Calculations on the (101) surface of HfWSi (Pnma) with r²SCAN yield a work function of 3.84 eV.

Calculations on the kesterite Cu₂ZnGeTe₄ (101) surface (half a layer of Cu termination above Te, Cu, Te and Ge) with r2SCAN+rVV10 yield a work function of 4.89 eV.

Calculations on the orthorhombic CaPtSi (010) surface (Pnma) (8.7 Å film) with r2SCAN+SOC yield a work function of 3.44 eV.

With r²SCAN, we obtain for the hexagonal Zr₃Pd₂PtIn₃ (10-10) surface (P-62m) (half a layer of ZrPtIn termination above In) a work function of 4.14 eV.

With r²SCAN, we obtain for the tetragonal ordered NbGe₀.₅Si₀.₅Sb (101) surface (P-4m2) (Sb termination above Ge) a work function of 4.77 eV.

With PBEsol, we obtain for a (11-20) film of Mn₂FeCo (about 7 Å thick, with Cr for the outermost Mn) (remark: doubtful) a work function of 4.25 eV.

Calculations on the trigonal ScTa₃N₄ (10-11) surface (P-3m1) with r²SCAN yield a work function of 3.11 eV.

Calculations on the orthorhombic Th₄AuAs₃ (010) surface (Cmcm) with r2SCAN+rVV10 yield a work function of 3.03 eV.

With r²SCAN, we obtain for the (0001) surface of Hf6O (R-3) a work function of 4.19 eV.

Calculations on the tetragonal NiRhAs (110) surface (P4/nmm) (no spin) with r²SCAN yield a work function of 4.66 eV.

With r²SCAN, we obtain for the (110) surface of LaPt2Si (Cmcm) a work function of 2.89 eV.

With r²SCAN, we obtain for the HT-TiPtGe (100) surface (Pnma) a work function of 3.66 eV.

Calculations on the (201) surface of CaPdSn (Pnma) with r²SCAN yield a work function of 3.49 eV.

With LDA, we obtain for the tetragonal Co₂Cu₂Al (001) surface (I4/mmm) (7.1 Å film) a work function of 4.88 eV.

Calculations on the trigonal Co₂AlSi₂ (11-20) surface (P3m1) (no spin) with r²SCAN yield a work function of 4.96 eV.

Calculations on the monoclinic Sr₄Cu₂Al₃ (110) surface (C2/m) (11.7 Å film) with BEEF-vdW yield a work function of 2.71 eV.

Calculations on the tetragonal Sc₂Au₂Sn (211) surface (P4/mbm) with r²SCAN yield a work function of 4.01 eV.

With r²SCAN, we obtain for the rhombohedral Ba₇Al₁₀ (01-12) surface (R-3m) (Ba termination above Al) a work function of 2.43 eV.

Calculations on a (10-10) film of Nb₄V₂C₃ (about 9 Å thick ({11-20} on the underlying hexagonal axes), with Ta for the outermost Nb) with PBEsol yield a work function of 3.63 eV.

Calculations on the cubic ScRu₃C (111) surface (Pm-3m) (ScRu₃ termination above C) with r²SCAN yield a work function of 4.54 eV.

Calculations on the (001) surface of Ca2ScRh4As3 (P-4m2) (ending in As over 2 Rh) with r²SCAN yield a work function of 4.45 eV.

With r²SCAN, we obtain for the tetragonal Nb₄SiBi₂ (101) surface (I4/mcm) (11.1 Å film) a work function of 3.95 eV.

Calculations on the cubic BiPtTe (110) surface (P2₁3) (Bi termination above BiPt₂Te) with r2SCAN+rVV10 yield a work function of 4.26 eV.

With r²SCAN, we obtain for the TiSi2-type RuAl₂ (111) surface (Al termination above Al and Ru) a work function of 4.28 eV.